Computed values

Q: What does MACE-MPA-0 (machine-learned potential) give for a neutral Ag antisite on the Pt site (Ag_Pt) (site 3 of 4) in AgPt9V2 [P4/mmm] (relative to the pure elements, supercell of 24 atoms)?
A: The energy of formation is 1.0 eV.

Q: What does r2SCAN give for Sn4Ga3CuBa2 [P-4m2]?
A: The unscreened Drude plasma energy is 4.65 eV, the lowest of the three principal unscreened plasma energies is 1.51 eV, the energy of the lowest plasmon mode is 11.63 eV, the plasmonic quality factor −ε_1/ε_2 at 633 nm is 0.03, the solar absorptance of an opaque sample is 39 % and the daylight transmittance of a 10 nm film is 19 %.

Q: What does r2SCAN give for Cu3Pd5AgY9 [Cm] (far configuration)?
A: The DOS near E_F (about ±0.4 eV) is 0.636 states/eV per atom.

Q: What does rSCAN give for Hg3Mg5S7Se [P3m1] (+2% biaxial strain in the (0001) plane, other dimensions held)?
A: The m_h* (harmonic average over directions) is 0.419 m₀.

Q: What does PBEsol+DMFT give for RhFe2Zr3 [P4/mmm]?
A: The largest long-lived d-shell local moment in the paramagnetic state is 0.587 Bohr magnetons, the largest instantaneous d-shell magnetic moment is 1.793 Bohr magnetons and the quasiparticle mass enhancement is 1.695.

Task: estimate the an independent-particle absorption spectrum (r2SCAN, shifted to HSE06's gap) result for La2Sr2O5 [Cmcm].
Answer: Δn(ω→0) in the IPA 0.053, spread of the absorption onset energy E_onset between polarisations 0.21 eV, zero-frequency IPA refractive index n(0) 1.92, high-frequency dielectric constant ε_∞ in the independent-particle approximation 3.68, α at λ = 589 nm 0.00 per μm and Δn at 589 nm (for hν < direct E_g) 0.058

Task: estimate the r2SCAN result for Au2Pd6Sc [P42/mnm].
Answer: V_zz(Sc) -0.08 ×10²¹ V/m², quadrupole asymmetry parameter for scandium 0.65, size of the Sc NMR quadrupolar coupling C_Q 0.399 MHz and maximum scandium nuclear quadrupole resonance (NQR) frequency 0.082 MHz

Task: estimate the r2SCAN result for monoclinic copper(II) fluoride.
Answer: net spin moment 0.0 μB per atom

Task: estimate the r2SCAN shifted to the HSE06 gap result for ordered Hf0.5Zr0.5O2 [I41md].
Answer: threshold energy for direct absorption of 1 per micrometer 6.01 eV, calculated E_onset − E_g 0.08 eV, threshold energy for direct absorption of 10 per micrometer 6.26 eV, coefficient of direct absorption for 589 nm light 0.00 per μm and ideal solar cell efficiency η (thickness L = 0.5 μm, direct absorption) 0.0 %

Q: What does r2SCAN+SOC give for Rb2Te5 [C2/m] (remark: The undoped crystal's own electrons and holes change the coefficient by 10 μV/K or more up to 10¹⁸ per cm³ at 600 K and up to 10¹⁹ at 900 K, and the second set's often at heavier doping and lower temperature too. Those values, of which some even have their sign reversed, hang on the gap, and on giving electrons and holes the same relaxation time. r2SCAN usually makes a gap too narrow. HSE06 gives these bands a gap of 0.76 eV)?
A: The ratio of electrical conductivity to relaxation time along the highest-conductivity axis at 300 K without doping is 0.0010 ×10¹⁸ per Ω m s, the ratio of electrical conductivity to relaxation time along the highest-conductivity axis at 600 K without doping is 0.24 ×10¹⁸ per Ω m s, the ratio of electrical conductivity to relaxation time along the highest-conductivity axis at 900 K without doping is 2.2 ×10¹⁸ per Ω m s, the undoped σ/τ along the second-best conducting axis at 300 K is 0.00038 ×10¹⁸ per Ω m s, the undoped σ/τ along the second-best conducting axis at 600 K is 0.079 ×10¹⁸ per Ω m s and the undoped σ/τ along the second-best conducting axis at 900 K is 0.52 ×10¹⁸ per Ω m s.

Q: What does r2SCAN+rVV10 give for Bi4Ag3MgBa2 [P-4m2]?
A: The D_calc is 8.25 g/cm3.

Task: estimate the r2SCAN+SOC result for SnBeSb2 [I-42d] (remark: The undoped crystal's own electrons and holes change the coefficient by 10 μV/K or more up to 10¹⁹ per cm³ at 300 K, up to 10¹⁹ at 600 K and up to 10²⁰ at 900 K, and the second set's often at heavier doping and lower temperature too. Those values hang on the gap, and on giving electrons and holes the same relaxation time. r2SCAN usually makes a gap too narrow. HSE06 gives these bands a gap of 0.37 eV).
Answer: Seebeck coefficient S (undoped, DOS scattering, 300 K) 64 μV K⁻¹, Seebeck coefficient S (undoped, DOS scattering, 600 K) 38 μV K⁻¹ and Seebeck coefficient S (undoped, DOS scattering, 900 K) 34 μV K⁻¹